Computed values

Within hybrid DFT (HSE06), antiferroelectric sodium cyanide(111) (outermost layer N, subsurface Na, from the bulk band edges) is found to have a conduction band minimum below the vacuum level of 1.01 eV.